DFT results

Ca3GaAs3 (Pnma) | r²SCAN | vibrational Helmholtz free energy at 50 K 28 meV atom⁻¹ | vibrational Helmholtz free energy at 100 K 25 meV atom⁻¹ | vibrational Helmholtz free energy at 200 K 5 meV atom⁻¹ | vibrational Helmholtz free energy at 298 K -26 meV atom⁻¹ | vibrational Helmholtz free energy at 600 K -164 meV atom⁻¹ | vibrational Helmholtz free energy at 1000 K -406 meV atom⁻¹
CaAgTeF (P4/nmm) | r²SCAN | vibrational Helmholtz free energy at 50 K 26 meV atom⁻¹ | vibrational Helmholtz free energy at 100 K 20 meV atom⁻¹ | vibrational Helmholtz free energy at 200 K -4 meV atom⁻¹ | vibrational Helmholtz free energy at 298 K -38 meV atom⁻¹ | vibrational Helmholtz free energy at 600 K -189 meV atom⁻¹ | vibrational Helmholtz free energy at 1000 K -448 meV atom⁻¹
vanadium(IV) oxide(M) | r2SCAN+U | vibrational Helmholtz free energy at 50 K 71 meV atom⁻¹ | vibrational Helmholtz free energy at 100 K 70 meV atom⁻¹ | vibrational Helmholtz free energy at 200 K 64 meV atom⁻¹ | vibrational Helmholtz free energy at 298 K 50 meV atom⁻¹ | vibrational Helmholtz free energy at 600 K -26 meV atom⁻¹ | vibrational Helmholtz free energy at 1000 K -182 meV atom⁻¹
ZrRh3B (Pm-3m) | r²SCAN | vibrational Helmholtz free energy at 50 K 43 meV atom⁻¹ | vibrational Helmholtz free energy at 100 K 40 meV atom⁻¹ | vibrational Helmholtz free energy at 200 K 23 meV atom⁻¹ | vibrational Helmholtz free energy at 298 K -4 meV atom⁻¹ | vibrational Helmholtz free energy at 600 K -127 meV atom⁻¹ | vibrational Helmholtz free energy at 1000 K -348 meV atom⁻¹
(H3O)2KAlF6 (Pa-3) | r²SCAN | vibrational Helmholtz free energy at 50 K 151 meV atom⁻¹ | vibrational Helmholtz free energy at 100 K 150 meV atom⁻¹ | vibrational Helmholtz free energy at 200 K 142 meV atom⁻¹ | vibrational Helmholtz free energy at 298 K 128 meV atom⁻¹ | vibrational Helmholtz free energy at 600 K 60 meV atom⁻¹ | vibrational Helmholtz free energy at 1000 K -74 meV atom⁻¹
FeSi4P4 (P1) | r²SCAN | vibrational Helmholtz free energy at 50 K 62 meV atom⁻¹ | vibrational Helmholtz free energy at 100 K 61 meV atom⁻¹ | vibrational Helmholtz free energy at 200 K 54 meV atom⁻¹ | vibrational Helmholtz free energy at 298 K 40 meV atom⁻¹ | vibrational Helmholtz free energy at 600 K -42 meV atom⁻¹ | vibrational Helmholtz free energy at 1000 K -208 meV atom⁻¹
AgCuFe2O4 (P-6m2) | r2SCAN+U | vibrational Helmholtz free energy at 50 K 59 meV atom⁻¹ | vibrational Helmholtz free energy at 100 K 56 meV atom⁻¹ | vibrational Helmholtz free energy at 200 K 45 meV atom⁻¹ | vibrational Helmholtz free energy at 298 K 26 meV atom⁻¹ | vibrational Helmholtz free energy at 600 K -71 meV atom⁻¹ | vibrational Helmholtz free energy at 1000 K -256 meV atom⁻¹
Ag2ZnSiS4 (Pmn21) | r²SCAN | vibrational Helmholtz free energy at 50 K 39 meV atom⁻¹ | vibrational Helmholtz free energy at 100 K 34 meV atom⁻¹ | vibrational Helmholtz free energy at 200 K 15 meV atom⁻¹ | vibrational Helmholtz free energy at 298 K -15 meV atom⁻¹ | vibrational Helmholtz free energy at 600 K -146 meV atom⁻¹ | vibrational Helmholtz free energy at 1000 K -377 meV atom⁻¹
Rb3Rh2Br9 (P6_3/mmc) | r2SCAN+rVV10 | vibrational Helmholtz free energy at 50 K 19 meV atom⁻¹ | vibrational Helmholtz free energy at 100 K 11 meV atom⁻¹ | vibrational Helmholtz free energy at 200 K -19 meV atom⁻¹ | vibrational Helmholtz free energy at 298 K -60 meV atom⁻¹ | vibrational Helmholtz free energy at 600 K -232 meV atom⁻¹ | vibrational Helmholtz free energy at 1000 K -519 meV atom⁻¹
GdAlO3 perovskite (Pnma) | r²SCAN | vibrational Helmholtz free energy at 50 K 72 meV atom⁻¹ | vibrational Helmholtz free energy at 100 K 71 meV atom⁻¹ | vibrational Helmholtz free energy at 200 K 64 meV atom⁻¹ | vibrational Helmholtz free energy at 298 K 49 meV atom⁻¹ | vibrational Helmholtz free energy at 600 K -29 meV atom⁻¹ | vibrational Helmholtz free energy at 1000 K -187 meV atom⁻¹
AgScTe2O8 (Cmmm) | r²SCAN | vibrational Helmholtz free energy at 50 K 64 meV atom⁻¹ | vibrational Helmholtz free energy at 100 K 63 meV atom⁻¹ | vibrational Helmholtz free energy at 200 K 53 meV atom⁻¹ | vibrational Helmholtz free energy at 298 K 35 meV atom⁻¹ | vibrational Helmholtz free energy at 600 K -54 meV atom⁻¹ | vibrational Helmholtz free energy at 1000 K -228 meV atom⁻¹
SrSiN2 (P2_1/c) | r²SCAN | vibrational Helmholtz free energy at 50 K 82 meV atom⁻¹ | vibrational Helmholtz free energy at 100 K 80 meV atom⁻¹ | vibrational Helmholtz free energy at 200 K 71 meV atom⁻¹ | vibrational Helmholtz free energy at 298 K 55 meV atom⁻¹ | vibrational Helmholtz free energy at 600 K -25 meV atom⁻¹ | vibrational Helmholtz free energy at 1000 K -185 meV atom⁻¹
LaYO2(O2) (Cm) | r²SCAN | vibrational Helmholtz free energy at 50 K 58 meV atom⁻¹ | vibrational Helmholtz free energy at 100 K 56 meV atom⁻¹ | vibrational Helmholtz free energy at 200 K 46 meV atom⁻¹ | vibrational Helmholtz free energy at 298 K 28 meV atom⁻¹ | vibrational Helmholtz free energy at 600 K -65 meV atom⁻¹ | vibrational Helmholtz free energy at 1000 K -246 meV atom⁻¹
trirutile cobalt(II) tantalate | r2SCAN+U | vibrational Helmholtz free energy at 50 K 67 meV atom⁻¹ | vibrational Helmholtz free energy at 100 K 65 meV atom⁻¹ | vibrational Helmholtz free energy at 200 K 56 meV atom⁻¹ | vibrational Helmholtz free energy at 298 K 39 meV atom⁻¹ | vibrational Helmholtz free energy at 600 K -49 meV atom⁻¹ | vibrational Helmholtz free energy at 1000 K -220 meV atom⁻¹
monoclinic gallium monotelluride | r2SCAN+rVV10 | vibrational Helmholtz free energy at 50 K 24 meV atom⁻¹ | vibrational Helmholtz free energy at 100 K 18 meV atom⁻¹ | vibrational Helmholtz free energy at 200 K -8 meV atom⁻¹ | vibrational Helmholtz free energy at 298 K -45 meV atom⁻¹ | vibrational Helmholtz free energy at 600 K -201 meV atom⁻¹ | vibrational Helmholtz free energy at 1000 K -468 meV atom⁻¹
lead bromide hydroxide (Pnma) | r²SCAN | vibrational Helmholtz free energy at 50 K 96 meV atom⁻¹ | vibrational Helmholtz free energy at 100 K 90 meV atom⁻¹ | vibrational Helmholtz free energy at 200 K 68 meV atom⁻¹ | vibrational Helmholtz free energy at 298 K 37 meV atom⁻¹ | vibrational Helmholtz free energy at 600 K -92 meV atom⁻¹ | vibrational Helmholtz free energy at 1000 K -317 meV atom⁻¹
disodium diselenide (P6_3/mmc) | r2SCAN+rVV10 | vibrational Helmholtz free energy at 50 K 24 meV atom⁻¹ | vibrational Helmholtz free energy at 100 K 18 meV atom⁻¹ | vibrational Helmholtz free energy at 200 K -6 meV atom⁻¹ | vibrational Helmholtz free energy at 298 K -41 meV atom⁻¹ | vibrational Helmholtz free energy at 600 K -194 meV atom⁻¹ | vibrational Helmholtz free energy at 1000 K -456 meV atom⁻¹
CoSbS3 (Pnma) | r²SCAN | vibrational Helmholtz free energy at 50 K 42 meV atom⁻¹ | vibrational Helmholtz free energy at 100 K 39 meV atom⁻¹ | vibrational Helmholtz free energy at 200 K 25 meV atom⁻¹ | vibrational Helmholtz free energy at 298 K 1 meV atom⁻¹ | vibrational Helmholtz free energy at 600 K -114 meV atom⁻¹ | vibrational Helmholtz free energy at 1000 K -325 meV atom⁻¹
anhydrous lithium hydroxide (P4/nmm) | r2SCAN+rVV10 | vibrational Helmholtz free energy at 50 K 147 meV atom⁻¹ | vibrational Helmholtz free energy at 100 K 146 meV atom⁻¹ | vibrational Helmholtz free energy at 200 K 141 meV atom⁻¹ | vibrational Helmholtz free energy at 298 K 129 meV atom⁻¹ | vibrational Helmholtz free energy at 600 K 64 meV atom⁻¹ | vibrational Helmholtz free energy at 1000 K -70 meV atom⁻¹
NaH2AsO4·H2O (P2_1/m) | r2SCAN+rVV10 | vibrational Helmholtz free energy at 50 K 156 meV atom⁻¹ | vibrational Helmholtz free energy at 100 K 155 meV atom⁻¹ | vibrational Helmholtz free energy at 200 K 147 meV atom⁻¹ | vibrational Helmholtz free energy at 298 K 133 meV atom⁻¹ | vibrational Helmholtz free energy at 600 K 66 meV atom⁻¹ | vibrational Helmholtz free energy at 1000 K -69 meV atom⁻¹
Li(O2)4 (R-3m) | r²SCAN | vibrational Helmholtz free energy at 50 K 66 meV atom⁻¹ | vibrational Helmholtz free energy at 100 K 63 meV atom⁻¹ | vibrational Helmholtz free energy at 200 K 47 meV atom⁻¹ | vibrational Helmholtz free energy at 298 K 22 meV atom⁻¹ | vibrational Helmholtz free energy at 600 K -91 meV atom⁻¹ | vibrational Helmholtz free energy at 1000 K -296 meV atom⁻¹
tetragonal PdO (P42/mmc) | r²SCAN | vibrational Helmholtz free energy at 50 K 65 meV atom⁻¹ | vibrational Helmholtz free energy at 100 K 63 meV atom⁻¹ | vibrational Helmholtz free energy at 200 K 54 meV atom⁻¹ | vibrational Helmholtz free energy at 298 K 37 meV atom⁻¹ | vibrational Helmholtz free energy at 600 K -52 meV atom⁻¹ | vibrational Helmholtz free energy at 1000 K -225 meV atom⁻¹
K2MnV2O7 (P-42_1m) | r2SCAN+U | vibrational Helmholtz free energy at 50 K 64 meV atom⁻¹ | vibrational Helmholtz free energy at 100 K 61 meV atom⁻¹ | vibrational Helmholtz free energy at 200 K 47 meV atom⁻¹ | vibrational Helmholtz free energy at 298 K 25 meV atom⁻¹ | vibrational Helmholtz free energy at 600 K -79 meV atom⁻¹ | vibrational Helmholtz free energy at 1000 K -272 meV atom⁻¹
calcium carbonate (P321) | r²SCAN | vibrational Helmholtz free energy at 50 K 101 meV atom⁻¹ | vibrational Helmholtz free energy at 100 K 99 meV atom⁻¹ | vibrational Helmholtz free energy at 200 K 89 meV atom⁻¹ | vibrational Helmholtz free energy at 298 K 73 meV atom⁻¹ | vibrational Helmholtz free energy at 600 K -6 meV atom⁻¹ | vibrational Helmholtz free energy at 1000 K -161 meV atom⁻¹